r2SCAN meta-GGA predicts that Al2Ga2AsSb3 in P3m1, no. 156 ((11-20) plane strained biaxially by +2%) has a density of states within about 0.2 eV of the Fermi level of 0.022 states/eV per atom, an energy relative to the unstrained cell of 8.342 meV/atom and a mean in-plane stress, positive in tension of 2.366 GPa.
r2SCAN meta-GGA predicts that ordered TiSi0.5Ge1.5 in Amm2, no. 38 (using the Mo2SiGe3 cell parameters) has a density of states within about 0.2 eV of the Fermi level of 0.749 states/eV per atom, a Drude plasma energy (mean over directions) of 5.925 eV and a resistivity times mean free path, ρλ (mean over directions) of 8.052 10⁻¹⁶ Ω m².
r2SCAN+rVV10 predicts that Pd3Ge in P63/mmc, no. 194 has a density of states within about 0.2 eV of the Fermi level of 0.316 states/eV per atom.
HSE06 hybrid DFT gives a (100) film of ZnNiRh4 (around 13 Å in thickness, indices relative to the ordered structure's axes, outermost Ni exchanged for Pt) a density of states within about 0.2 eV of the Fermi level of 0.747 states/eV per atom.
optPBE-vdW predicts that a (100) film of Co2YBGe (with a thickness of about 7 Å, orientation given in the ordered crystal's own axes) has a density of states within about 0.2 eV of the Fermi level of 0.503 states/eV per atom.
HSE06 hybrid DFT gives Mo3Se4 in R-3m, no. 166 (using the Bi3Se4 cell parameters) a density of states within about 0.2 eV of the Fermi level of 0.549 states/eV per atom.
HSE06 hybrid DFT gives Ni3Mo in P63/mmc, no. 194 a density of states within about 0.2 eV of the Fermi level of 0.677 states/eV per atom.
optPBE-vdW gives CoW8 in I4/mmm, no. 139 a density of states within about 0.2 eV of the Fermi level of 0.842 states/eV per atom, a spin polarisation near the Fermi level of -3.87 % and a largest spin moment on one atom of 1.422 μB.